DFT results

V6O13 (space group No. 12); r²SCAN+U; energy above hull 0.0 meV/atom; states at Fermi level 0.10 per eV per atom; unenhanced Sommerfeld coefficient 4.6 mJ/(mol K²); density 3.92 g/cm³ [experimental value: density 3.9 g/cm³ (monoclinic)]
LiSrMgSn2 (space group I-4m2); r2SCAN; energy above hull 0.0 meV/atom; cohesive energy 2.88 eV/atom; states at Fermi level 0.24 per eV per atom; unenhanced Sommerfeld coefficient 2.80 mJ/(mol K²); density 4.38 g/cm³; formation energy with spin-orbit coupling -0.561 eV/atom
TiMn2AlC2 (space group P63/mmc); r2SCAN; energy above hull 7 meV/atom; cohesive energy 5.45 eV/atom; states at Fermi level 0.42 per eV per atom; unenhanced Sommerfeld coefficient 5.88 mJ/(mol K²); density 5.28 g/cm³
NpAsSe (space group No. 11); r2SCAN; energy above hull 0.0 meV/atom; cohesive energy 4.76 eV/atom; states at Fermi level 0.06 per eV per atom; unenhanced Sommerfeld coefficient 0.39 mJ/(mol K²); density 9.15 g/cm³; formation energy with spin-orbit coupling -1.450 eV/atom
AuSb (space group Cmcm); r²SCAN+rVV10; energy above hull 58 meV/atom; cohesive energy 3.29 eV/atom; states at Fermi level 0.41 per eV per atom; unenhanced Sommerfeld coefficient 1.94 mJ/(mol K²); density 11.15 g/cm³; formation energy with spin-orbit coupling 0.004 eV/atom
WPt4Cu (space group No. 12); r2SCAN; energy above hull 58 meV/atom; cohesive energy 5.98 eV/atom; states at Fermi level 0.53 per eV per atom; unenhanced Sommerfeld coefficient 7.50 mJ/(mol K²); density 19.26 g/cm³; formation energy with spin-orbit coupling -0.200 eV/atom
La6MgCu2 (space group No. 71); r2SCAN; energy above hull 39 meV/atom; cohesive energy 3.74 eV/atom; states at Fermi level 1.07 per eV per atom; unenhanced Sommerfeld coefficient 22.68 mJ/(mol K²); density 5.81 g/cm³
BaCu2Sb4 (space group No. 70); r²SCAN+rVV10; energy above hull 98 meV/atom; cohesive energy 3.40 eV/atom; states at Fermi level 0.29 per eV per atom; unenhanced Sommerfeld coefficient 4.76 mJ/(mol K²); density 6.25 g/cm³; formation energy with spin-orbit coupling -0.299 eV/atom
Sc6GeSi2Se3 (space group No. 12); r2SCAN; energy above hull 51 meV/atom; cohesive energy 5.10 eV/atom; states at Fermi level 0.16 per eV per atom; unenhanced Sommerfeld coefficient 4.6 mJ/(mol K²); density 4.24 g/cm³
MgCoSn4 (space group No. 140); r2SCAN; energy above hull 127 meV/atom; cohesive energy 3.18 eV/atom; states at Fermi level 0.29 per eV per atom; unenhanced Sommerfeld coefficient 4.14 mJ/(mol K²); density 7.11 g/cm³; formation energy with spin-orbit coupling 0.065 eV/atom
Zr2MnPd (space group No. 123); r2SCAN; energy above hull 64 meV/atom; cohesive energy 5.03 eV/atom; states at Fermi level 0.60 per eV per atom; unenhanced Sommerfeld coefficient 5.64 mJ/(mol K²); density 7.66 g/cm³
La2Ir3AgSn4 (space group No. 115); r2SCAN; energy above hull 40 meV/atom; cohesive energy 5.13 eV/atom; states at Fermi level 0.52 per eV per atom; unenhanced Sommerfeld coefficient 12.3 mJ/(mol K²); density 10.58 g/cm³; formation energy with spin-orbit coupling -0.604 eV/atom
K (space group Im-3m); r2SCAN; energy above hull 0.0 meV/atom; cohesive energy 0.85 eV/atom; states at Fermi level 0.72 per eV per atom; unenhanced Sommerfeld coefficient 1.70 mJ/(mol K²); density 0.85 g/cm³ [experimental value: cohesive energy 89.62 kJ/mol (standard enthalpy of atomisation), Sommerfeld coefficient 2.1 mJ/(mol K²) (bcc), density 0.86 g/cm³ (bcc)]
Ba3AgTe2O9 (space group No. 164); r2SCAN; energy above hull 59 meV/atom; cohesive energy 4.56 eV/atom; states at Fermi level 0.06 per eV per atom; unenhanced Sommerfeld coefficient 2.1 mJ/(mol K²); density 6.73 g/cm³; formation energy with spin-orbit coupling -1.945 eV/atom
HfZr2Sb2 (space group No. 127); r2SCAN; energy above hull 69 meV/atom; cohesive energy 5.24 eV/atom; states at Fermi level 0.44 per eV per atom; unenhanced Sommerfeld coefficient 5.20 mJ/(mol K²); density 8.93 g/cm³; formation energy with spin-orbit coupling -0.679 eV/atom
Hf3Ni2Au3 (space group No. 189); r2SCAN; energy above hull 1 meV/atom; cohesive energy 5.42 eV/atom; states at Fermi level 0.60 per eV per atom; unenhanced Sommerfeld coefficient 11.36 mJ/(mol K²); density 15.17 g/cm³; formation energy with spin-orbit coupling -0.616 eV/atom